When ZnCoAl4O8 (F-43m) is calculated with r2SCAN+U, the valence-band separation Ev1 − Ev2 within the VBM spin channel is 0.02 eV.

When monoclinic HfRhZn11 (C2/m) is calculated with r²SCAN, the reflectance dip wavelength is 490 nm and the reflectance at the dip is 51 %.